First-principles data

| formula | symmetry | system | method | index of refraction at λ = 589 nm (HSE06) | optical birefringence at a wavelength of 589 nm based on the HSE06 electronic structure |
|---|---|---|---|---|---|
| tetragonal rubidium tetrafluoroaluminate | #127 | wavelength: 589 | HSE06 | 1.41 | 0.008 |